DFT results

Ga4Pt2La3 [C2/m] | r2SCAN | spectral width of the indefinite-permittivity range 0.00 eV | mean imaginary part of the interband dielectric function from 800 to 2500 nm 36
copper diphosphide [P21/c], T = 600 K | r2SCAN | ω at 50% κ_ph accumulation 51 cm^-1 | ω at 90% κ_ph accumulation 162 cm^-1
Li2PdP2O7 [Imma], at 300 K | r2SCAN | phonon frequency below which 50% of the heat is carried for a grain size of 100 nm 63 cm^-1 | phonon frequency below which 90% of the heat is carried for a grain size of 100 nm 221 cm^-1
AlTc4Ti [Cmmm] | r2SCAN | occupation n_3d per Ti atom 2.8 | barycentre of the filled part of the Ti 3d band referenced to the Fermi energy -2.42 eV | occupation n_4d per Tc atom 6.1 | barycentre of the filled part of the Tc 4d band referenced to the Fermi energy -2.97 eV | occupation n_3p per Al atom 2.4 | barycentre of the filled part of the Al 3p band referenced to the Fermi energy -3.47 eV